Computed values

r²SCAN+U+rVV10 run on KFeCl4 (Pnna) finished: electron effective mass mn* (density of states) = 32 m_e, effective DOS Nc (T = 300 K) = 4.5e+21 per cm³, E(next same-spin CB) − E(lowest CB) = 0.00 eV, hole mass = 13 m_e, hole DOS effective mass = 9.8 m_e, effective valence band density of states (300 K) = 7.7e+20 per cm³
r²SCAN run on In5Al (I4/mcm) finished: ħω_p (intraband, unscreened) = 7.19 eV, minimum unscreened plasma energy over polarizations = 6.69 eV, lowest plasmon energy = 11.37 eV, Q_LSP (−ε′/ε″) at 633 nm = 1.8, total solar absorptance of an opaque surface = 13 %, visible light transmittance of a 10 nm film = 13 %
PBEsol+DMFT run on Ni5Co2SiGe3 (P3m1), strained +1.8% in shear between [1-100] and [11-20] finished: largest long-lived d-shell local moment in the paramagnetic state = 0.257 μ_B, max. d-shell μ_inst = 1.427 μ_B, quasiparticle mass renormalisation = 1.404
r²SCAN run on RbAlSiO4 (Pna21) finished: spontaneous polarization = 2.7 μC/cm², switching energy barrier ΔE (upper limit) = 8.0 meV/atom, upper bound on the polar well depth = 8.0 meV/atom, upper bound on the theoretical polarization switching field = 59.6 MV/cm, nonpolar reference energy per atom above the polar state = 8.0 meV/atom
LAK run on C10H4F3NO2S (P2_1/c), pressurized to 8 GPa (remark: doubtful) finished: hole effective mass mh* harmonically averaged over directions = 4.243 m_e
r²SCAN run on NiPd3Si4(100) (P2_1/m), half a layer of Si termination above Si, Si and Ni2Pd2 finished: vacuum work function = 4.85 eV
r²SCAN run on Ba2Cu2CoO2S2 (I4/mmm) finished: magnetic moment = 0.00 μ_B/atom
r²SCAN+rVV10 run on Sm3Au3Bi4 (I-43d), calculated at 300 K finished: cubic-to-harmonic force ratio in percent at classical thermal displacements = 20, wave-like tunneling share of κL in percent = 11
r²SCAN run on Li3Tb2DyS6 (C2/m) finished: average Bader volume of Li = 4.0 Å^3, average Bader volume of Tb = 15.7 Å^3, average Bader volume of Dy = 15.3 Å^3, average Bader volume of S = 31.3 Å^3
r²SCAN run on tetragonal SrHfO3 (I4/mcm) (remark: has imaginary modes; without LO-TO splitting) finished: highest phonon wavenumber at q = 0 (without LO–TO splitting) = 830 cm-1
r²SCAN run on BaAl2Ge (Amm2) finished: magnetic moment = 0.00 μ_B/atom
the study of adsorption in HSE06 (starting from r²SCAN's structures) run on Nd2Cu3Ga5(103) (P-4m2) (remark: on one of two sides that nearly tie) finished: E_ads(S) from HSE06 = -1.991 eV